{"compound": "K4CaU3S12", "space_group": "Im-3m", "method": "r²SCAN+rVV10", "distance to the next valence band [eV]": 0.00}
{"compound": "AcTlK2O4", "space_group": "P2/m", "method": "DFT-r2SCAN", "distance to the next valence band [eV]": 0.01}
{"compound": "LaNbP2O12S", "space_group": "Cc", "method": "DFT-r2SCAN", "distance to the next valence band [eV]": 0.17}
{"compound": "In2ZnTe2S2", "space_group": "C2", "method": "r²SCAN+rVV10", "distance to the next valence band [eV]": 0.46}
{"compound": "ScKBr4", "space_group": "C2/c", "method": "r²SCAN+rVV10", "distance to the next valence band [eV]": 0.01}
{"compound": "Na3Tl2AcO6", "space_group": "C2/m", "method": "DFT-r2SCAN", "distance to the next valence band [eV]": 0.17}
{"compound": "Na2BaCeSe4", "space_group": "P2/m", "method": "r²SCAN+rVV10", "distance to the next valence band [eV]": 0.20}
{"compound": "ZrSc2Cs2Se6", "space_group": "C2/m", "method": "r²SCAN+rVV10", "distance to the next valence band [eV]": 0.00}